Computed values

## C4H7I2NSe2 (space group Cc)
PBEsol results
mean distance between the Se site and its first-shell neighbors: 1.905 Å